DFT results

Q: What does HSEsol give for Al3As2Sb in No. 119 (at 4 gigapascals)?
A: The calculated smallest direct gap is 1.870 eV.